Pd8AuSn2 (space group Immm) by PBEsol → unit-cell volume (22 atoms) 356.7 Å³, volume per atom 16.21 Å³
MgCu2-type ZrZn2 by vdW-DF-cx → cell volume V 389.3 Å³, number of formula units Z 8